First-principles data

Q: What does PBEsol, quasi-harmonic to first order give for Na2Sr2PbO5 (P-1)?
A: The direction-averaged linear CTE at 300 K from PBEsol is 15.9 ppm/°C, the DFT-PBEsol average linear TEC in the range 300–1000 K is 17.2 ppm/°C, the PBEsol Grüneisen parameter γ at 300 K is 1.42 and the isochoric thermal pressure coefficient at 300 K calculated with the PBEsol functional is 3.50 MPa/K.

Task: estimate the LDA result for TaHfC$_{2}$ (R-3m, no. 166).
Answer: computed bandgap energy 0.00 eV

Task: estimate the PET-MAD-S 1.6 (machine-learned potential) result for molybdenum phosphide (P-6m2, no. 187) (uniaxial strain ε = -0.8% along [11-20]).
Answer: strain energy per atom 0.844 meV/atom and uniaxial tensile stress (negative in compression) -2.324 GPa

Q: What does r2SCAN give for HfRuP (P-62m, no. 189)?
A: The crystal density is 11.55 g/cc, the formation energy ΔE$_{cp}$ relative to the most competing phases is 14 meV/atom, the cohesive energy (E$_{coh}$) is 6.49 eV per atom and the electronic density of states at the Fermi level N(E$_{F}$) is 0.70 per eV per atom.

Task: estimate the r2SCAN result for calcium stannate (R-3, no. 148).
Answer: total magnetic moment per atom 0.00 Bohr magnetons per atom

Task: estimate the r²SCAN+rVV10 result for BSeCl (Pnma).
Answer: crystal density 3.01 g/cc and cohesive energy (E$_{coh}$) 4.02 eV per atom

Q: What does HSE06 give for Ti$_{2}$O$_{3}$F$_{2}$ (Cm, no. 8)?
A: The computed bandgap energy is 3.13 eV.

Task: estimate the r²SCAN+rVV10 result for NaCl-type barium polonide.
Answer: crystal density 6.30 g/cc, formation energy ΔE$_{cp}$ relative to the most competing phases -278 meV/atom and cohesive energy (E$_{coh}$) 4.20 eV per atom
In the lab, BaPo (Fm-3m) shows a density of 6.3 g/cm³ (halite type).